Calculated properties

At the DFT-HSE06 level, cesium samarium cadmium selenide (CsSmCdSe$_3$) (Cmcm) (remark: 4f levels left out) shows a calculated E$_g$ of 3.04 eV. In the lab, it shows a band gap of 2.45 eV (single crystal, (001) face). At the DFT-HSE06 level, tetragonal LuScH₄F₂ (I4/mmm) (same cell size and shape as LuAlH₄F₂) shows a calculated E$_g$ of 3.35 eV. At the DFT-HSE06 level, Cs2AgAuCl5F (Fmm2) shows a calculated E$_g$ of 2.09 eV. According to DFT-r2SCAN, vanadium nickel hydride (VNiH$_3$) (Cmcm) (non-spin-polarized) has a calculated E$_g$ of 0.00 eV. At the DFT-r2SCAN level, MgRh3B (P63/mmc) shows a calculated E$_g$ of 0.00 eV. At the r²SCAN+rVV10 level, chromium tin sulfide (Cr$_2$Sn$_2$S$_5$) (Pnma) shows a calculated E$_g$ of 0.78 eV. At the DFT-HSE06 level, ZrScY$_2$O$_5$N (P2$_1$) shows a calculated E$_g$ of 4.22 eV. According to DFT-HSE06, thallium bismuth chloride (TlBiCl$_4$) (C2/c) has a calculated E$_g$ of 4.04 eV. According to DFT-HSE06, Cu$_2$C$_3$N$_3$H$_3$I$_2$ (Cmc2$_1$) has a calculated E$_g$ of 2.16 eV. At the DFT-HSE06 level, PSeBr (P2$_1$/c) shows a calculated E$_g$ of 2.53 eV. At the r²SCAN+rVV10 level, In$_3$CuAs$_2$Te$_2$ (P-4m2) shows a calculated E$_g$ of 0.00 eV. At the GAM level, magnesium cadmium zinc oxide (MgCd$_2$Zn$_2$O$_5$) (P1) (-3% isotropic strain within the (001) plane) shows a calculated E$_g$ of 0.80 eV. At the DFT-HSE06 level, an isolated sheet of SnAt$_2$ (P6$_3$mc) (3-layer slab) shows a calculated E$_g$ of 1.80 eV. At the DFT-r2SCAN level, EuLi$_2$GeO$_4$ (I-42m) shows a calculated E$_g$ of 0.17 eV. According to DFT-HSE06, Sr$_2$Ra$_4$Se$_3$S$_3$ (C2) has a calculated E$_g$ of 3.09 eV. At the DFT (LDA) level, sodium lithium iodide (Na$_4$LiI$_5$) (R-3m) shows a calculated E$_g$ of 3.42 eV.